InGaAl2Sb4 (P-4m2)
functional: DFT-r2SCAN
cell volume: 245.7 Å³
number of formula units Z: 1

Zn3Ru8Te19 (Pmn21)
functional: DFT-r2SCAN
conventional cell volume: 1436 Å³
number of atoms in the cell: 60
volume per atom: 23.93 Å³

Sr3Ga2O6 (I4/mmm)
functional: DFT (LDA)
volume of the conventional unit cell (Z = 2): 288.1 Å³

In2Ga4N3Sb3 (P3m1)
functional: DFT-r2SCAN
volume of the conventional unit cell (Z = 1): 251.2 Å³

Ag2Au (P-3m1)
functional: DFT (LDA)
cell volume V (3 atoms): 48.57 Å³
volume per atom: 16.19 Å³

SrCrF6 (R-3m)
functional: SOGGA11
unit-cell volume (hexagonal axes): 392.0 Å³
number of atoms in the cell: 24

In5SnSb2AsTe (P1)
functional: DFT-PBEsol
unit cell volume (Z = 1): 337.4 Å³
volume per atom: 33.74 Å³

RbKHgTe (I-4m2)
functional: PET-OMAD-S+D3(BJ) (machine-learned potential)
unit cell volume (8 atoms): 265.3 Å³

HfSnO4 (P2/c)
functional: MACE-MPA-0 (machine-learned potential)
conventional cell volume: 169.7 Å³
number of atoms in the cell: 12

ordered Zr0.5Ti0.5O2 (Cm)
functional: rigid-ion Morse (force field)
volume of the conventional unit cell (24 atoms): 328.1 Å³
volume per atom: 13.67 Å³

Co2PdFe4 (I4mm)
functional: DFT-PBEsol
cell volume (14 atoms): 162.4 Å³
volume per atom: 11.60 Å³

TiV4Mo (Cmmm)
functional: TM
conventional cell volume: 170.6 Å³
number of formula units Z: 2
volume per atom: 14.22 Å³

RbBiClF6 (Pm)
functional: DFT-r2SCAN
unit cell volume (18 atoms): 445.7 Å³
volume per atom: 24.76 Å³

BeCrV5B7As2O32 (P2)
functional: r2SCAN+rVV10
volume of the conventional unit cell (48 atoms): 603.4 Å³

CoPd2Al3 (P4/mmm)
functional: DFT-PBEsol
cell volume (6 atoms): 78.99 Å³

V11Mn (Immm)
functional: DFT-PBEsol
cell volume: 303.7 Å³
number of formula units Z: 2